Calculated properties

Compound	Space group	Functional	Result
La2Mo2Si2C	C2/m, #12	r²SCAN	quadrupole coupling size (Mo) 4.28 MHz; highest NQR line (Mo) 1.16 MHz; field gradient Vzz (Si) 3.39 ×10²¹ V/m²; field gradient's asymmetry (Si) 0.10; field gradient Vzz (C) -2.96 ×10²¹ V/m²; field gradient's asymmetry (C) 0.55
LiCuMgF6	P4_2nm, #102	r²SCAN	quadrupole coupling size (Cu) 0.869 MHz; highest NQR line (Cu) 0.482 MHz; field gradient Vzz (Mg) 0.54 ×10²¹ V/m²; field gradient's asymmetry (Mg) 0.45; quadrupole coupling size (Mg) 2.60 MHz; highest NQR line (Mg) 0.753 MHz
RbAuI2Cl2	P2_1/c, #14	r2SCAN+rVV10	quadrupole coupling size (I) 1412 MHz; highest NQR line (I) 422 MHz; field gradient Vzz (Cl) 27.8 ×10²¹ V/m²; field gradient's asymmetry (Cl) 0.12; quadrupole coupling size (Cl) 54.9 MHz; highest NQR line (Cl) 27.5 MHz
C10H8Ag3ClN2O4S2	C2/c, #15	r2SCAN+rVV10	quadrupole coupling size (S) 27.5 MHz; highest NQR line (S) 13.9 MHz; field gradient Vzz (Cl) -0.139 ×10²¹ V/m²; field gradient's asymmetry (Cl) 0.89; quadrupole coupling size (Cl) 0.274 MHz; highest NQR line (Cl) 0.154 MHz
RbCrMo2O8	P-3m1, #164	r2SCAN+U	quadrupole coupling size (Cr) 0.880 MHz; highest NQR line (Cr) 0.444 MHz; field gradient Vzz (Mo) 1.66 ×10²¹ V/m²; field gradient's asymmetry (Mo) 0.03; quadrupole coupling size (Mo) 0.882 MHz; highest NQR line (Mo) 0.265 MHz
TiPdPtGa	I-4m2, #119	r²SCAN	quadrupole coupling size (Pd) 43.3 MHz; highest NQR line (Pd) 13.0 MHz; field gradient Vzz (Ga) 3.48 ×10²¹ V/m²; field gradient's asymmetry (Ga) 0.00; quadrupole coupling size (Ga) 14.4 MHz; highest NQR line (Ga) 7.19 MHz
Sr2MnPt4Ge3	P-4m2, #115	r²SCAN	quadrupole coupling size (Mn) 26.9 MHz; highest NQR line (Mn) 8.08 MHz
Ba4CuInS6	P21/c	r2SCAN+rVV10	quadrupole coupling size (In) 50.3 MHz; highest NQR line (In) 8.28 MHz